Calculated properties

Crystal; Symmetry; Case; Method; Sommerfeld parameter γ [mJ/(mol K²)]
Hf-Nb-Rh-Zn compound Hf2NbRh6Zn3; Immm, orthorhombic; -1.5% strain applied along the [010] axis; PBEsol+DMFT; 11.70
iron germanide Fe3Ge2; R-3m, rhombohedral; -; PBEsol+DMFT; 82.30
Zr2NiSbP; P6_3/mmc, hexagonal; cell parameters taken from Zr2NiAsP; PBEsol+DMFT; 3.740
Hf-Ti-Rh compound Hf3TiRh2; P4mm, tetragonal; -; PBEsol+DMFT; 11.106
Ir-Co-Ag compound IrCo5Ag2; Amm2, orthorhombic; +1% strain applied along the [001] axis; PBEsol+DMFT; 280.72
Ni-Cu compound Ni3Cu; I4/mmm, tetragonal; -; PBEsol+DMFT; 59.84
chromium silicide Cr3Si; Pm-3n, cubic; -; PBEsol+DMFT; 7.708
sodium molybdenum chloride NaMoCl6; R-3, rhombohedral; -; PBEsol+DMFT; 49.792
Co4Ni; C2/m; (100) surface, 3.5 Å film; PBEsol+DMFT; 219.10
Pd3TeSe; R3, rhombohedral; -; PBEsol+DMFT; 4.330
B19 VPt; Pmma, orthorhombic; -; PBEsol+DMFT; 6.546
VTeSe4; C2/m, monoclinic; 2D form, 2L; PBEsol+DMFT; 40.590
Mg-Ta-Co-Ga compound MgTaCo4Ga2; P4/mmm, tetragonal; -; PBEsol+DMFT; 33.936
(0001)-oriented Fe surface; R-3m, rhombohedral; 3.9 Å thick layer; PBEsol+DMFT; 7.904
Fe-Al-Ga compound Fe3Al2Ga; P-3m1, trigonal; -; PBEsol+DMFT; 35.460
iron cobalt boride FeCoB; Ima2, orthorhombic; -; PBEsol+DMFT; 37.89